1. Bi2Sb2Te3 (R-3m), (11-20) surface, 8.7 Å film: LDA surface electron affinity 4.42 eV
2. LaMg2N4Nb (Pmn2_1), vacancy on the lanthanum sublattice, growth conditions most conducive to defect formation: r2SCAN with HSE06 band edges (remark: further charges may be stable) formation energy with Fermi level at valence band top (charge -1) 8.89 eV, formation energy with Fermi level at valence band top (charge -2) 9.48 eV, formation energy with Fermi level at valence band top (charge -3) 10.87 eV
3. tetragonal CsAuI3 perovskite (I4/mmm), holes: HSE06+SOC Seebeck coefficient at 900 K (doping 1e+18 per cm³) 137 μV/K, Seebeck coefficient at 900 K (doping 1e+19 per cm³) 410 μV/K, Seebeck coefficient at 900 K (doping 1e+20 per cm³) 246 μV/K, Seebeck coefficient at 900 K (doping 1e+21 per cm³) 81 μV/K
4. gamma-magnesium orthogermanate: r²SCAN bulk modulus 177 GPa [experiment: bulk modulus 179 GPa (spinel, single crystal, 298 K, adiabatic)]
5. CaNiO8Pd3 (R-3m): r²SCAN bulk modulus 86 GPa
6. Heusler Co2GaTi, (001)-plane biaxial strain: +4.5%: HSE06 (remark: doubtful) density of states within about 0.2 eV of the Fermi level 0.463 states/eV per atom, spin polarisation near the Fermi level -14.06 %, largest spin moment on one atom 1.450 μB
7. CdN2Si (I-42d), at p = 20 GPa: vdW-DF volume 11.3 Å³ per atom
8. F5SnW (C2/c): r2SCAN+U shifted to the HSE06 gap refractive index at 589 nm (along b) 1.79, refractive index at 589 nm (nearly perpendicular to the bc plane) 1.85, refractive index at 589 nm (at 3° from c) 1.87